Computed values

[r²SCAN+U] Mn8O10Cl3 in P1: splitting between the top valence band and the next same-spin band = 0.02 eV
[r²SCAN] K2Cu3As4O12 in C2/m: splitting between the top valence band and the next same-spin band = 0.00 eV
[r²SCAN+rVV10] Mn(SCN)2·4H2O in P21/c: splitting between the top valence band and the next same-spin band = 0.55 eV
[r²SCAN] BaCr2H6 in Cmmm: splitting between the top valence band and the next same-spin band = 0.42 eV
[r²SCAN+rVV10] Tl2TcCl6 in P-3m1: splitting between the top valence band and the next same-spin band = 0.02 eV
[r²SCAN+rVV10] C14H10CuN4O6S2 in P-1: splitting between the top valence band and the next same-spin band = 0.20 eV
[r²SCAN+rVV10] Tl2USnTe4 in P2/m: splitting between the top valence band and the next same-spin band = 0.15 eV
[r²SCAN+U] SrMn(CO3)2 in R-3: splitting between the top valence band and the next same-spin band = 0.00 eV
[r²SCAN] Na2Ca2OsO6 in C2/m: splitting between the top valence band and the next same-spin band = 0.05 eV
[r²SCAN] RbPaPuO6 in Imma: splitting between the top valence band and the next same-spin band = 0.01 eV
[r²SCAN+rVV10] KAgPuS3 in Cmcm: splitting between the top valence band and the next same-spin band = 0.18 eV
[r²SCAN+U] TlW2MoO8 in P-3m1: splitting between the top valence band and the next same-spin band = 0.13 eV
[r²SCAN+U+rVV10] Ni(OH)F in R3m: splitting between the top valence band and the next same-spin band = 0.00 eV
[r²SCAN+U] ZnNiSnO4 in Imma: splitting between the top valence band and the next same-spin band = 0.25 eV
[r²SCAN+rVV10] RbUOBr4 in C2/m: splitting between the top valence band and the next same-spin band = 0.64 eV
[r²SCAN] LiSrPuO5 in C2/c: splitting between the top valence band and the next same-spin band = 0.17 eV